Calculated properties

formula	symmetry	system	functional	calculated energy gap [eV]	experimental value
tetragonal Ca$_8$Sb$_5$As	I$\bar{4}$	-	r2SCAN+rVV10	0.00	-
La2MnCu3Ge4	P-4m2	-	hybrid DFT (HSE06)	0.00	-
triclinic PtAg$_2$KF$_8$	P$\bar{1}$	-	hybrid DFT (HSE06)	1.32	-
monoclinic RbPH$_2$	C2/c	-	hybrid DFT (HSE06)	2.96	-
rhombohedral cesium hexabromotungstate(V)	R$\bar{3}$m	+4.5% biaxial strain parallel to (0001), zero out-of-plane strain	hybrid DFT (HSE06)	0.00	-
Ti2AlCu	P4/mmm	on the lattice of Ti2AlAg	N12	0.00	-
monoclinic HfAg$_2$RbF$_8$	C2/m	-	hybrid DFT (HSE06)	0.95	-
wurtzite magnesium telluride	-	-	DD-r2SCANH with spin-orbit coupling	3.91	band gap = 3.49 eV (β, wurtzite, direct)